Simulation summary

| Crystal | Functional | Interfacial energy σ [J m⁻²] |
|---|---|---|
| ZrSi2 on Si(001), with segregated S | r2SCAN meta-GGA | 0.76 |
| Ga₂AsP (001) with a V₃Pd overlayer | r2SCAN meta-GGA | 0.14 |